DFT results

SrSiTeO6 (P312), electrons in the conduction band; HSE06+SOC; Seebeck coefficient at 600 K (doping 1e+18 per cm³) -508 μV/K; Seebeck coefficient at 600 K (doping 1e+19 per cm³) -312 μV/K; Seebeck coefficient at 600 K (doping 1e+20 per cm³) -136 μV/K
LaSi3N5 (P212121), electrons in the conduction band; r2SCAN+SOC; Seebeck coefficient at 600 K (doping 1e+18 per cm³) -760 μV/K; Seebeck coefficient at 600 K (doping 1e+19 per cm³) -562 μV/K; Seebeck coefficient at 600 K (doping 1e+20 per cm³) -364 μV/K; Seebeck coefficient at 600 K (doping 1e+21 per cm³) -170 μV/K
struvite-type KMgAsO4·6H2O, electrons in the conduction band; r2SCAN+SOC; Seebeck coefficient at 600 K (doping 1e+18 per cm³) -500 μV/K; Seebeck coefficient at 600 K (doping 1e+19 per cm³) -304 μV/K; Seebeck coefficient at 600 K (doping 1e+20 per cm³) -129 μV/K
Ba2CaBi2 (Cmc21), hole carriers; r2SCAN+SOC (remark: The undoped crystal's own electrons and holes change the coefficient by 10 μV/K or more up to 10¹⁸ per cm³ at 900 K, and the second set's often at heavier doping and lower temperature too. Those values hang on the gap, and on giving electrons and holes the same relaxation time. r2SCAN usually makes a gap too narrow); Seebeck coefficient at 600 K (doping 1e+18 per cm³) 580 μV/K; Seebeck coefficient at 600 K (doping 1e+19 per cm³) 384 μV/K; Seebeck coefficient at 600 K (doping 1e+20 per cm³) 197 μV/K; Seebeck coefficient at 600 K (doping 1e+21 per cm³) 60 μV/K
Cs2Hg3Sn2S8 (P-1), electrons in the conduction band; HSE06+SOC; Seebeck coefficient at 600 K (doping 1e+18 per cm³) -448 μV/K; Seebeck coefficient at 600 K (doping 1e+19 per cm³) -255 μV/K; Seebeck coefficient at 600 K (doping 1e+20 per cm³) -98 μV/K
KNO3-III, electrons in the conduction band; HSE06+SOC; Seebeck coefficient at 600 K (doping 1e+18 per cm³) -721 μV/K; Seebeck coefficient at 600 K (doping 1e+19 per cm³) -523 μV/K; Seebeck coefficient at 600 K (doping 1e+20 per cm³) -326 μV/K; Seebeck coefficient at 600 K (doping 1e+21 per cm³) -143 μV/K
YPdAs (Pnma), electrons in the conduction band; r2SCAN+SOC (remark: The undoped crystal's own electrons and holes change the coefficient by 10 μV/K or more up to 10¹⁹ per cm³ at 300 K, up to 10²⁰ at 600 K and up to 10²⁰ at 900 K, and the second set's often at heavier doping and lower temperature too. Those values hang on the gap, and on giving electrons and holes the same relaxation time. r2SCAN can close a real gap. HSE06 gives these bands a gap of 0.02 eV); Seebeck coefficient at 600 K (doping 1e+18 per cm³) -11 μV/K; Seebeck coefficient at 600 K (doping 1e+19 per cm³) -25 μV/K; Seebeck coefficient at 600 K (doping 1e+20 per cm³) -127 μV/K; Seebeck coefficient at 600 K (doping 1e+21 per cm³) -90 μV/K
AgMg2AlTe4 (I-42m), hole carriers; HSE06+SOC; Seebeck coefficient at 600 K (doping 1e+18 per cm³) 614 μV/K; Seebeck coefficient at 600 K (doping 1e+19 per cm³) 417 μV/K; Seebeck coefficient at 600 K (doping 1e+20 per cm³) 233 μV/K; Seebeck coefficient at 600 K (doping 1e+21 per cm³) 88 μV/K
α-cristobalite GeO2, electrons in the conduction band; HSE06+SOC; Seebeck coefficient at 600 K (doping 1e+18 per cm³) -480 μV/K; Seebeck coefficient at 600 K (doping 1e+19 per cm³) -285 μV/K; Seebeck coefficient at 600 K (doping 1e+20 per cm³) -114 μV/K
LaAgZnAs2 (P3m1), electrons in the conduction band; HSE06+SOC; Seebeck coefficient at 600 K (doping 1e+18 per cm³) -612 μV/K; Seebeck coefficient at 600 K (doping 1e+19 per cm³) -418 μV/K; Seebeck coefficient at 600 K (doping 1e+20 per cm³) -232 μV/K; Seebeck coefficient at 600 K (doping 1e+21 per cm³) -109 μV/K
Li2SrTa2O7 (I4/mmm), electrons; HSE06+SOC; Seebeck coefficient at 600 K (doping 1e+18 per cm³) -561 μV/K; Seebeck coefficient at 600 K (doping 1e+19 per cm³) -363 μV/K; Seebeck coefficient at 600 K (doping 1e+20 per cm³) -176 μV/K; Seebeck coefficient at 600 K (doping 1e+21 per cm³) -41 μV/K
In2AsP (P-4m2), hole carriers; r2SCAN+SOC (remark: The undoped crystal's own electrons and holes change the coefficient by 10 μV/K or more up to 10¹⁸ per cm³ at 600 K and up to 10¹⁹ at 900 K, and the second set's often at heavier doping and lower temperature too. Those values hang on the gap, and on giving electrons and holes the same relaxation time. r2SCAN usually makes a gap too narrow. HSE06 gives these bands a gap of 0.81 eV); Seebeck coefficient at 600 K (doping 1e+18 per cm³) 565 μV/K; Seebeck coefficient at 600 K (doping 1e+19 per cm³) 388 μV/K; Seebeck coefficient at 600 K (doping 1e+20 per cm³) 209 μV/K; Seebeck coefficient at 600 K (doping 1e+21 per cm³) 84 μV/K
wollastonite-type CaGeO3, hole carriers; r2SCAN+SOC (remark: The holes are so heavy that they may hop rather than move in bands, which the calculation assumes); Seebeck coefficient at 600 K (doping 1e+18 per cm³) 793 μV/K; Seebeck coefficient at 600 K (doping 1e+19 per cm³) 594 μV/K; Seebeck coefficient at 600 K (doping 1e+20 per cm³) 396 μV/K; Seebeck coefficient at 600 K (doping 1e+21 per cm³) 200 μV/K
BaTiV2O8 (P-3m1), holes; r2SCAN+SOC; Seebeck coefficient at 600 K (doping 1e+18 per cm³) 707 μV/K; Seebeck coefficient at 600 K (doping 1e+19 per cm³) 508 μV/K; Seebeck coefficient at 600 K (doping 1e+20 per cm³) 311 μV/K; Seebeck coefficient at 600 K (doping 1e+21 per cm³) 133 μV/K
half-Heusler TaCoSn (F-43m), holes; r2SCAN+SOC (remark: The undoped crystal's own electrons and holes change the coefficient by 10 μV/K or more up to 10¹⁸ per cm³ at 900 K, and the second set's often at heavier doping and lower temperature too. Those values hang on the gap, and on giving electrons and holes the same relaxation time. HSE06 gives these bands a gap of 1.44 eV); Seebeck coefficient at 600 K (doping 1e+18 per cm³) 826 μV/K; Seebeck coefficient at 600 K (doping 1e+19 per cm³) 628 μV/K; Seebeck coefficient at 600 K (doping 1e+20 per cm³) 430 μV/K; Seebeck coefficient at 600 K (doping 1e+21 per cm³) 240 μV/K
Ba2B10O17 (P-1), electrons; r2SCAN+SOC; Seebeck coefficient at 600 K (doping 1e+18 per cm³) -582 μV/K; Seebeck coefficient at 600 K (doping 1e+19 per cm³) -386 μV/K; Seebeck coefficient at 600 K (doping 1e+20 per cm³) -205 μV/K; Seebeck coefficient at 600 K (doping 1e+21 per cm³) -86 μV/K
K3VO3S (P21/m), hole carriers; HSE06+SOC (remark: The holes are so heavy that they may hop rather than move in bands, which the calculation assumes); Seebeck coefficient at 600 K (doping 1e+18 per cm³) 792 μV/K; Seebeck coefficient at 600 K (doping 1e+19 per cm³) 593 μV/K; Seebeck coefficient at 600 K (doping 1e+20 per cm³) 394 μV/K; Seebeck coefficient at 600 K (doping 1e+21 per cm³) 193 μV/K
YAl3N4 (Cm), hole carriers; HSE06+SOC; Seebeck coefficient at 600 K (doping 1e+18 per cm³) 746 μV/K; Seebeck coefficient at 600 K (doping 1e+19 per cm³) 548 μV/K; Seebeck coefficient at 600 K (doping 1e+20 per cm³) 350 μV/K; Seebeck coefficient at 600 K (doping 1e+21 per cm³) 154 μV/K
La3ScO6 (R-3), hole carriers; HSE06+SOC (remark: The holes are so heavy that they may hop rather than move in bands, which the calculation assumes); Seebeck coefficient at 600 K (doping 1e+18 per cm³) 825 μV/K; Seebeck coefficient at 600 K (doping 1e+19 per cm³) 627 μV/K; Seebeck coefficient at 600 K (doping 1e+20 per cm³) 429 μV/K; Seebeck coefficient at 600 K (doping 1e+21 per cm³) 231 μV/K
zincblende BeO, hole carriers; HSE06+SOC; Seebeck coefficient at 600 K (doping 1e+18 per cm³) 780 μV/K; Seebeck coefficient at 600 K (doping 1e+19 per cm³) 582 μV/K; Seebeck coefficient at 600 K (doping 1e+20 per cm³) 385 μV/K; Seebeck coefficient at 600 K (doping 1e+21 per cm³) 195 μV/K
Ag3ZrF7 (Cm), electrons in the conduction band; r2SCAN+SOC; Seebeck coefficient at 600 K (doping 1e+18 per cm³) -539 μV/K; Seebeck coefficient at 600 K (doping 1e+19 per cm³) -342 μV/K; Seebeck coefficient at 600 K (doping 1e+20 per cm³) -159 μV/K; Seebeck coefficient at 600 K (doping 1e+21 per cm³) -44 μV/K
SnV4O12 (C2), electrons; HSE06+SOC (remark: The electrons are so heavy that they may hop rather than move in bands, which the calculation assumes); Seebeck coefficient at 600 K (doping 1e+18 per cm³) -779 μV/K; Seebeck coefficient at 600 K (doping 1e+19 per cm³) -581 μV/K; Seebeck coefficient at 600 K (doping 1e+20 per cm³) -382 μV/K; Seebeck coefficient at 600 K (doping 1e+21 per cm³) -182 μV/K
half-Heusler VRuSb, hole carriers; HSE06+SOC; Seebeck coefficient at 600 K (doping 1e+18 per cm³) 719 μV/K; Seebeck coefficient at 600 K (doping 1e+19 per cm³) 521 μV/K; Seebeck coefficient at 600 K (doping 1e+20 per cm³) 325 μV/K; Seebeck coefficient at 600 K (doping 1e+21 per cm³) 148 μV/K
Ag2AuPS4 (Fmm2), electrons; r2SCAN+SOC; Seebeck coefficient at 600 K (doping 1e+18 per cm³) -453 μV/K; Seebeck coefficient at 600 K (doping 1e+19 per cm³) -263 μV/K; Seebeck coefficient at 600 K (doping 1e+20 per cm³) -136 μV/K; Seebeck coefficient at 600 K (doping 1e+21 per cm³) -72 μV/K